Computed values

ordered Hf0.75Ti0.25O2 [#121] by r2SCAN meta-GGA -> calculated density 9.04 g cm⁻³, ΔE vs. competing phases 35 meV atom⁻¹, E_coh 7.52 eV atom⁻¹